Simulation summary

- C16H22N2O4S in P1: r2SCAN+rVV10 nearest-neighbour H–N distance 1.02 angstrom, nearest-neighbour C–H distance 1.08 angstrom, nearest-neighbour C–O distance 1.22 angstrom, nearest-neighbour C–N distance 1.30 angstrom, nearest-neighbour spacing d(C–C) 1.35 angstrom, nearest-neighbour C–S distance 1.70 angstrom
- RbCuBr2F in P21/m: r2SCAN+U+rVV10 nearest-neighbour Cu–F distance 1.84 angstrom, nearest-neighbour Cu–Br distance 2.36 angstrom, nearest-neighbour Rb–F distance 2.68 angstrom
- LuU2N2Se3 in I4/mmm: r²SCAN nearest-neighbour U–N distance 2.27 angstrom, nearest-neighbour Lu–Se distance 2.75 angstrom
- LiTlPtF6 (lithium thallium platinum fluoride) in P-31c: r²SCAN nearest-neighbour Pt–F distance 1.95 angstrom, nearest-neighbour Li–F distance 2.05 angstrom, nearest-neighbour Tl–F distance 2.75 angstrom
- Cs4Au2Te (cesium gold telluride) in I-42d: r²SCAN nearest-neighbour Cs–Au distance 3.72 angstrom, nearest-neighbour Cs–Te distance 3.73 angstrom
- wurtzite AlN in P63mc: r²SCAN nearest-neighbour Al–N distance 1.89 angstrom
- La-Pd-Au compound LaPdAu11 in C2/m: r²SCAN nearest-neighbour spacing d(Au–Au) 2.73 angstrom, nearest-neighbour Pd–Au distance 2.76 angstrom, nearest-neighbour La–Au distance 3.27 angstrom
- InGa2PaBr8 (indium gallium protactinium bromide) in P2/m: r2SCAN+rVV10 nearest-neighbour Pa–Br distance 2.69 angstrom, nearest-neighbour Ga–Br distance 2.75 angstrom, nearest-neighbour In–Br distance 3.13 angstrom
- Nb3Au in Cmmm: r²SCAN nearest-neighbour spacing d(Au–Au) 2.79 angstrom, nearest-neighbour spacing d(Nb–Nb) 2.79 angstrom
- Sr3Zn9Al2 in Immm: r²SCAN nearest-neighbour spacing d(Zn–Zn) 2.59 angstrom, nearest-neighbour Zn–Al distance 2.65 angstrom, nearest-neighbour Sr–Zn distance 3.15 angstrom
- K2CoNpO6 (potassium cobalt neptunium oxide) in I4/mmm: r2SCAN+U nearest-neighbour Co–O distance 1.83 angstrom, nearest-neighbour Np–O distance 1.86 angstrom, nearest-neighbour K–O distance 2.81 angstrom
- AgBiW2O8 in I-4: r²SCAN nearest-neighbour W–O distance 1.79 angstrom, nearest-neighbour Bi–O distance 2.45 angstrom, nearest-neighbour Ag–O distance 2.52 angstrom
- Sr2PdSb3 (strontium palladium antimonide) in Pmm2: r2SCAN+rVV10 nearest-neighbour Pd–Sb distance 2.59 angstrom, nearest-neighbour spacing d(Sb–Sb) 2.94 angstrom, nearest-neighbour Sr–Sb distance 3.38 angstrom, nearest-neighbour Sr–Pd distance 3.43 angstrom
- RbAcCuO3 (rubidium actinium copper oxide) in C2/m: r²SCAN nearest-neighbour Cu–O distance 1.92 angstrom, nearest-neighbour Ac–O distance 2.51 angstrom, nearest-neighbour Rb–O distance 2.89 angstrom
- ScNbSi (scandium niobium silicide) in I4/mmm: r²SCAN nearest-neighbour spacing d(Nb–Nb) 2.73 angstrom, nearest-neighbour Nb–Si distance 2.75 angstrom, nearest-neighbour Sc–Si distance 2.81 angstrom
- FeB-type TiSi in Pnma: r²SCAN nearest-neighbour spacing d(Si–Si) 2.39 angstrom, nearest-neighbour Ti–Si distance 2.56 angstrom
- BaPdAlSi2 (barium palladium aluminum silicide) in I-4m2: r²SCAN nearest-neighbour Al–Si distance 2.57 angstrom, nearest-neighbour Pd–Si distance 2.57 angstrom, nearest-neighbour Ba–Si distance 3.33 angstrom
- La-Ag-Sn compound La3AgSn in C2/m: r²SCAN nearest-neighbour La–Ag distance 3.13 angstrom, nearest-neighbour spacing d(La–La) 3.25 angstrom, nearest-neighbour La–Sn distance 3.30 angstrom
- AgPdIrO6 (silver palladium iridium oxide) in P-31c: r²SCAN nearest-neighbour Ir–O distance 1.92 angstrom, nearest-neighbour Pd–O distance 1.99 angstrom, nearest-neighbour Ag–O distance 2.27 angstrom
- Ca2CoSbO6 in P21/c: r2SCAN+U nearest-neighbour Co–O distance 1.97 angstrom, nearest-neighbour Sb–O distance 1.97 angstrom, nearest-neighbour Ca–O distance 2.31 angstrom
- La2Mg6Ge3 (lanthanum magnesium germanide) in P-62m: r²SCAN nearest-neighbour Mg–Ge distance 2.65 angstrom, nearest-neighbour La–Ge distance 3.36 angstrom
- K2LiMnP2 (potassium lithium manganese phosphide) in Ibam: r²SCAN nearest-neighbour Mn–P distance 2.42 angstrom, nearest-neighbour Li–P distance 2.62 angstrom, nearest-neighbour K–Li distance 3.27 angstrom
- Sr2Ag4Sb3As in P-4m2: r2SCAN+rVV10 nearest-neighbour Ag–Sb distance 2.67 angstrom, nearest-neighbour Ag–As distance 2.77 angstrom, nearest-neighbour Sr–Sb distance 3.50 angstrom
- C14H13ClCuN2O6 in P-1: r2SCAN+rVV10 nearest-neighbour H–O distance 0.99 angstrom, nearest-neighbour H–C distance 1.08 angstrom, nearest-neighbour C–O distance 1.22 angstrom, nearest-neighbour N–C distance 1.34 angstrom, nearest-neighbour spacing d(C–C) 1.38 angstrom, nearest-neighbour N–Cu distance 1.96 angstrom
- C24H26N4Ni2O16 in P-1: r2SCAN+rVV10 nearest-neighbour H–O distance 0.98 angstrom, nearest-neighbour H–C distance 1.08 angstrom, nearest-neighbour C–O distance 1.25 angstrom, nearest-neighbour N–O distance 1.31 angstrom, nearest-neighbour N–C distance 1.34 angstrom, nearest-neighbour spacing d(C–C) 1.38 angstrom
- RaOsF6 (radium osmium fluoride) in R-3m: r²SCAN nearest-neighbour Os–F distance 1.95 angstrom, nearest-neighbour Ra–F distance 2.86 angstrom
- Cs2PuO2Br4 in P21/c: r2SCAN+U nearest-neighbour Pu–O distance 1.74 angstrom, nearest-neighbour Pu–Br distance 2.83 angstrom, nearest-neighbour Cs–O distance 3.34 angstrom
- C12H24Ca2CoN6O24 in P-1: r2SCAN+U+rVV10 nearest-neighbour O–H distance 0.97 angstrom, nearest-neighbour C–H distance 1.08 angstrom, nearest-neighbour O–N distance 1.23 angstrom, nearest-neighbour C–O distance 1.26 angstrom, nearest-neighbour C–N distance 1.33 angstrom, nearest-neighbour Co–N distance 2.08 angstrom
- CaPd2In in P63/mmc: r²SCAN nearest-neighbour Pd–In distance 2.74 angstrom, nearest-neighbour Ca–Pd distance 2.98 angstrom
- Li3Ce3USe8 (lithium cerium uranium selenide) in R-3m: r2SCAN+rVV10 nearest-neighbour U–Se distance 2.85 angstrom, nearest-neighbour Li–Se distance 2.87 angstrom, nearest-neighbour Ce–Se distance 2.96 angstrom
- Y-Ni-Rh compound Y6NiRh in Pmc21: r²SCAN nearest-neighbour Y–Rh distance 2.71 angstrom, nearest-neighbour Y–Ni distance 2.74 angstrom
- Fe2O2(TeO3) in P21/c: r2SCAN+U nearest-neighbour Te–O distance 1.88 angstrom, nearest-neighbour Fe–O distance 1.91 angstrom